DFT results

Compound & Symmetry & Method & Vibrational entropy at 50 K [J/(mol K)] & Vibrational entropy at 100 K [J/(mol K)] & Vibrational entropy at 200 K [J/(mol K)] & Vibrational entropy at 298 K [J/(mol K)] & Vibrational entropy at 600 K [J/(mol K)] & Vibrational entropy at 1000 K [J/(mol K)] \\
\hline
BaCa(CO3)2 & P21/m & r2SCAN & 19 & 63 & 142 & 202 & 332 & 444 \\
F$_2$GeOSn & C2/m & r²SCAN+rVV10 & 20.5 & 53.5 & 110.0 & 151.0 & 231.5 & 294.0 \\
C$_6$H$_4$MoN$_6$O$_8$Zn$_2$ & I$\bar{4}$2m & r²SCAN+rVV10 & 68 & 162 & 316 & 440 & 737 & 1015 \\
4M-yttrium fluoroselenide (YSeF) & - & r2SCAN & 9.9 & 32.4 & 69.9 & 96.3 & 146.1 & 183.9 \\
ScAlO3 & P21/m & r2SCAN & 1.5 & 10.0 & 39.0 & 68.5 & 139.5 & 199.0 \\
Ag$_2$BaS$_3$SeSi & Cm & r2SCAN & 60.8 & 132.8 & 236.0 & 305.6 & 438.4 & 538.4 \\
Ga2TeSeS & Cc & r²SCAN+rVV10 & 28.0 & 70.0 & 135.5 & 180.0 & 264.0 & 327.0 \\
Cu$_2$HgS$_3$SnTe & Cm & r2SCAN & 55.2 & 127.2 & 234.4 & 307.2 & 442.4 & 543.2 \\
Br$_3$Cd$_2$F & C2/m & r²SCAN+rVV10 & 48.0 & 109.8 & 196.2 & 252.6 & 354.6 & 430.8 \\
Ba$_5$FO$_{12}$V$_3$ & P6$_3$/m & r2SCAN & 65 & 189 & 395 & 548 & 867 & 1121 \\
CaFe$_2$O$_{14}$P$_4$ & P$\bar{1}$ & r²SCAN+U & 21 & 82 & 218 & 338 & 615 & 857 \\
Rb3NaTh2S6 & C2/m & r²SCAN+rVV10 & 64 & 172 & 338 & 449 & 652 & 803 \\
C6H10S & C2/c & r²SCAN+rVV10 & 29 & 71 & 138 & 190 & 328 & 473 \\
Ba2OI2 & Ibam & r²SCAN+rVV10 & 50.5 & 108.0 & 181.0 & 227.5 & 312.5 & 376.0 \\
LiP$_5$ & Pna2$_1$ & r2SCAN & 11.4 & 38.4 & 94.8 & 141.0 & 236.4 & 310.2 \\
EuMg$_2$Sb$_2$ & P$\bar{3}$m1 & r²SCAN+rVV10 & 27.5 & 74.0 & 144.5 & 190.5 & 275.5 & 338.5 \\
FH$_3$KO$_3$P & P2$_1$/c & r2SCAN & 23.4 & 62.1 & 122.4 & 167.4 & 269.1 & 361.8 \\
ordered CdSnSb$_{0.5}$P$_{1.5}$ & C2 & r²SCAN+rVV10 & 24.0 & 56.8 & 108.0 & 143.2 & 210.4 & 260.4 \\
Ca5TeSe4 & I4/m & r²SCAN+rVV10 & 35 & 124 & 265 & 357 & 528 & 654 \\
LiRhS2 & P-3m1 & r2SCAN & 4.4 & 21.2 & 62.4 & 95.2 & 160.4 & 210.4 \\
Ba$_2$Mg$_{17}$ & R$\bar{3}$m & r2SCAN & 57 & 209 & 466 & 638 & 961 & 1201 \\
Ba$_3$In$_2$MoO$_9$ & Immm & r2SCAN & 36 & 122 & 273 & 388 & 622 & 808 \\
Ag$_2$MgSe$_4$Sn & I$\bar{4}$2m & r²SCAN+rVV10 & 74.4 & 153.6 & 266.4 & 340.8 & 476.8 & 577.6 \\
Ba3Al2Ge2 & Immm & r2SCAN & 47.6 & 121.8 & 223.3 & 288.4 & 408.1 & 496.3 \\